DFT results

Lu3Ni7B2 (space group No. 194) by r2SCAN -> minimum Ni–B interatomic distance 2.03 angstrom, minimum Ni–Ni interatomic distance 2.47 angstrom, minimum Lu–B interatomic distance 2.87 angstrom, minimum Lu–Ni interatomic distance 2.87 angstrom
Zr8C2N3 (space group C2/m) by r2SCAN -> bulk modulus B0 181 GPa